First-principles data

DFT-r2SCAN run on Cu3AlGeS5 (010) surface in Cc finished: surface energy = 0.57 J/m²
DFT-r2SCAN run on Mn5FeIr3 (110) surface in Cmcm finished: surface energy = 2.19 J/m²
r2SCAN+rVV10 run on Ge2SiAs3 (20-1) surface in C2/m, top layer As, then As and As finished: surface energy = 0.16 J/m²
r2SCAN+rVV10 run on caesium tetrathiomolybdate (001) surface in Pnma finished: surface energy = 0.20 J/m²
r2SCAN+rVV10 run on Y6GaS5 (131) surface in C2/m finished: surface energy = 0.90 J/m²
DFT-r2SCAN run on Ca3GaAs3 (102) surface in Pnma finished: surface energy = 0.75 J/m²
DFT-r2SCAN run on La3PtTe2 in I4/mmm, (100) surface, 4.5 Å film finished: surface energy = 0.77 J/m²
DFT-r2SCAN run on lead(II) titanate (11-20) surface in R3m finished: surface energy = 0.94 J/m²
DFT-r2SCAN run on La6Mg5Ti5O24 (010) surface in P-1 finished: surface energy = 1.22 J/m²
DFT-r2SCAN run on Fe3Sn4 (20-1) surface in C2/m finished: surface energy = 0.88 J/m²
DFT-r2SCAN run on ScHf9N12 (001) surface in P2/m finished: surface energy = 1.57 J/m²
DFT-PBEsol run on Ti4Nb2GaAlH2 (001) surface in I4/mmm finished: surface energy = 2.15 J/m²
DFT-r2SCAN run on BiGaO2 (01-15) surface in R-3m finished: surface energy = 0.23 J/m²
r2SCAN+rVV10 run on Na4InGa3Bi2Sb14 in Pm, (100) surface (remark: may be polar) finished: surface energy = 0.55 J/m²
DFT-r2SCAN run on La2Y5Hf6N15 (111) surface in C2/m finished: surface energy = 1.78 J/m²
MS0 run on NaLi2Sb (110) surface in Fm-3m, 16.7 Å thick film (remark: doubtful: it includes the strain energy of another functional's geometry) finished: surface energy = 0.53 J/m²
r2SCAN+rVV10 run on TiSe3 in P21/m, (001) surface finished: surface energy = 0.18 J/m²
r2SCAN+D4 run on LiSbS2 (001) surface in Pnma finished: surface energy = 0.31 J/m²
r2SCAN+rVV10 run on Cu2SiSe3 in Cc, (110) surface finished: surface energy = 0.52 J/m²
DFT-r2SCAN run on NaGd2Te3 (131) surface in C2/m finished: surface energy = 0.37 J/m²
DFT-r2SCAN run on Sr2CaSi2N2 (20-1) surface in P21/m finished: surface energy = 0.84 J/m²
r2SCAN+U run on KSrTiOsO6 (211) surface in F-43m finished: surface energy = 1.23 J/m²
DFT-r2SCAN run on Mg3ZnO4 (241) surface in Cmmm, top layer Mg3ZnO4, then Mg3ZnO4 finished: surface energy = 2.25 J/m²
DFT-r2SCAN run on La4Fe3IrSi4 (001) surface in P-4m2 finished: surface energy = 0.40 J/m²
DFT-r2SCAN run on Lu2Cr2C3 in C2/m, (001) surface, ending in Lu over C finished: surface energy = 1.77 J/m²
DFT-r2SCAN run on Zr4PtSi4 (110) surface in P21/c finished: surface energy = 1.50 J/m²
DFT-r2SCAN run on MgSnP2 in I-42d, (101) surface, ending in half a plane of P over Mg, P and Sn finished: surface energy = 0.91 J/m²
DFT-r2SCAN run on CuMg2GaS4 (102) surface in I-42m finished: surface energy = 0.64 J/m²
SevenNet-l3i5 (machine-learned potential) run on TiMnO4 (100) surface in I-4m2, 5.6 Å thick film finished: surface energy = 0.68 J/m²
DFT-HSE06 run on KNaHg2Br6 (11-20) surface in R-3, 14.2 Å thick film (remark: doubtful: the cells may differ in a second way, such as a distortion that only some of them made, so their differences needn't come from the stated change) finished: surface energy = 0.00 J/m²
DFT-r2SCAN run on CoNiSi4 in P4/mmm, (201) surface, no spin finished: surface energy = 1.71 J/m²
r2SCAN+rVV10 run on FeAsSe (010) surface in P21/c, 5.8 Å thick film finished: surface energy = 1.37 J/m²